Simulation summary

* YCu2Sb2 (#63): r²SCAN+rVV10 unit cell volume (20 atoms) 405.6 Å³, volume per atom 20.28 Å³